| formula | space group | method | result | observed |
|---|---|---|---|---|
| LaScCu2As4 | No. 99 | r2SCAN meta-GGA | energy above hull 35 meV/atom; cohesive energy 4.27 eV/atom; states at Fermi level 0.23 per eV per atom; unenhanced Sommerfeld coefficient 4.40 mJ/(mol K²); density 6.72 g/cm³ | - |
| Na2MnInS4 | No. 10 | r2SCAN meta-GGA | energy above hull 37 meV/atom; cohesive energy 3.54 eV/atom; states at Fermi level 0.21 per eV per atom; unenhanced Sommerfeld coefficient 3.92 mJ/(mol K²); density 3.60 g/cm³ | - |
| Ba2Pd4AgSn3 | No. 115 | r2SCAN meta-GGA | energy above hull 21 meV/atom; cohesive energy 3.97 eV/atom; states at Fermi level 0.54 per eV per atom; unenhanced Sommerfeld coefficient 12.7 mJ/(mol K²); density 8.00 g/cm³; formation energy with spin-orbit coupling -0.653 eV/atom | - |
| YMnCuGe2 | No. 119 | r2SCAN meta-GGA | energy above hull 16 meV/atom; cohesive energy 4.35 eV/atom; states at Fermi level 0.42 per eV per atom; unenhanced Sommerfeld coefficient 4.95 mJ/(mol K²); density 6.71 g/cm³ | - |
| Nb2NiSe4S2 | C2/m | r²SCAN+rVV10 | energy above hull 42 meV/atom; cohesive energy 4.77 eV/atom; states at Fermi level 0.19 per eV per atom; unenhanced Sommerfeld coefficient 4.05 mJ/(mol K²); density 5.48 g/cm³ | - |
| Co19Si8B4 | No. 5 | r2SCAN meta-GGA | energy above hull 0.0 meV/atom; cohesive energy 5.23 eV/atom; states at Fermi level 0.29 per eV per atom; unenhanced Sommerfeld coefficient 21.1 mJ/(mol K²); density 7.51 g/cm³ | - |
| Hf4NiZn3 | P4/mmm | r2SCAN meta-GGA | energy above hull 55 meV/atom; cohesive energy 4.57 eV/atom; states at Fermi level 0.50 per eV per atom; unenhanced Sommerfeld coefficient 9.36 mJ/(mol K²); density 11.68 g/cm³; formation energy with spin-orbit coupling -0.258 eV/atom | - |
| Y6Au5 | Immm | r2SCAN meta-GGA | energy above hull 80 meV/atom; cohesive energy 4.61 eV/atom; states at Fermi level 0.66 per eV per atom; unenhanced Sommerfeld coefficient 17.3 mJ/(mol K²); density 9.27 g/cm³; formation energy with spin-orbit coupling -0.843 eV/atom | - |
| BaScZn10 | No. 47 | r2SCAN meta-GGA | energy above hull 79 meV/atom; cohesive energy 1.93 eV/atom; states at Fermi level 0.33 per eV per atom; unenhanced Sommerfeld coefficient 9.4 mJ/(mol K²); density 6.58 g/cm³ | - |
| Pd3Ag2 | No. 166 | r2SCAN meta-GGA | energy above hull 37 meV/atom; cohesive energy 3.63 eV/atom; states at Fermi level 0.72 per eV per atom; unenhanced Sommerfeld coefficient 8.45 mJ/(mol K²); density 11.27 g/cm³ | - |
| Y5Ni2As | No. 140 | r2SCAN meta-GGA | energy above hull 59 meV/atom; cohesive energy 4.69 eV/atom; states at Fermi level 0.78 per eV per atom; unenhanced Sommerfeld coefficient 14.64 mJ/(mol K²); density 5.74 g/cm³ | - |
| Ti2IrB2 | No. 127 | r2SCAN meta-GGA | energy above hull 28 meV/atom; cohesive energy 6.80 eV/atom; states at Fermi level 0.42 per eV per atom; unenhanced Sommerfeld coefficient 5.00 mJ/(mol K²); density 9.29 g/cm³; formation energy with spin-orbit coupling -1.025 eV/atom | - |
| Ni3CrTe4 | No. 215 | r2SCAN meta-GGA | energy above hull 100 meV/atom; cohesive energy 3.48 eV/atom; states at Fermi level 0.66 per eV per atom; unenhanced Sommerfeld coefficient 12.48 mJ/(mol K²); density 6.74 g/cm³; formation energy with spin-orbit coupling -0.160 eV/atom | - |
| Au7Ge | No. 225 | r2SCAN meta-GGA | energy above hull 82 meV/atom; cohesive energy 3.40 eV/atom; states at Fermi level 0.25 per eV per atom; unenhanced Sommerfeld coefficient 4.72 mJ/(mol K²); density 17.07 g/cm³; formation energy with spin-orbit coupling 0.085 eV/atom | - |
| Pd2InTe3 | No. 164 | r²SCAN+rVV10 | energy above hull 8 meV/atom; cohesive energy 3.59 eV/atom; states at Fermi level 0.39 per eV per atom; unenhanced Sommerfeld coefficient 5.46 mJ/(mol K²); density 8.02 g/cm³; formation energy with spin-orbit coupling -0.404 eV/atom | - |
| SrLa2Ag2Al7 | No. 166 | r2SCAN meta-GGA | energy above hull 0.0 meV/atom; cohesive energy 3.82 eV/atom; states at Fermi level 0.44 per eV per atom; unenhanced Sommerfeld coefficient 12.4 mJ/(mol K²); density 4.99 g/cm³ | - |
| (O2)Zn2F6 | No. 13 | r²SCAN+rVV10 | energy above hull 97 meV/atom; cohesive energy 2.96 eV/atom; states at Fermi level 0.13 per eV per atom; unenhanced Sommerfeld coefficient 3.1 mJ/(mol K²); density 3.35 g/cm³ | - |
| TiV5Fe6 | No. 65 | r2SCAN meta-GGA | energy above hull 48 meV/atom; cohesive energy 4.75 eV/atom; states at Fermi level 0.69 per eV per atom; unenhanced Sommerfeld coefficient 19.6 mJ/(mol K²); density 6.88 g/cm³ | - |
| Zr3VIn2C2 | No. 156 | r2SCAN meta-GGA | energy above hull 56 meV/atom; cohesive energy 5.90 eV/atom; states at Fermi level 0.36 per eV per atom; unenhanced Sommerfeld coefficient 6.72 mJ/(mol K²); density 6.96 g/cm³ | - |
| Y2MnRuSi2 | P-4m2 | r2SCAN meta-GGA | energy above hull 7 meV/atom; cohesive energy 5.29 eV/atom; states at Fermi level 0.38 per eV per atom; unenhanced Sommerfeld coefficient 5.34 mJ/(mol K²); density 5.70 g/cm³ | - |
| SrAg2Ga | P63/mmc | r2SCAN meta-GGA | energy above hull 86 meV/atom; cohesive energy 2.86 eV/atom; states at Fermi level 0.45 per eV per atom; unenhanced Sommerfeld coefficient 4.24 mJ/(mol K²); density 6.37 g/cm³ | - |
| Au2P3 | C2/m | r2SCAN meta-GGA | energy above hull 0.0 meV/atom; cohesive energy 3.57 eV/atom; states at Fermi level 0.015 per eV per atom; unenhanced Sommerfeld coefficient 0.20 mJ/(mol K²); density 8.42 g/cm³; formation energy with spin-orbit coupling -0.164 eV/atom | formation enthalpy -96 kJ/mol |
| Y4US7 | Cm | r2SCAN meta-GGA | energy above hull 32 meV/atom; cohesive energy 5.82 eV/atom; states at Fermi level 0.10 per eV per atom; unenhanced Sommerfeld coefficient 3.0 mJ/(mol K²); density 4.86 g/cm³; formation energy with spin-orbit coupling -2.262 eV/atom | - |
| RaMg3Pb2 | No. 12 | r2SCAN meta-GGA | energy above hull 11 meV/atom; cohesive energy 2.42 eV/atom; states at Fermi level 0.25 per eV per atom; unenhanced Sommerfeld coefficient 3.60 mJ/(mol K²); density 6.34 g/cm³; formation energy with spin-orbit coupling -0.396 eV/atom | - |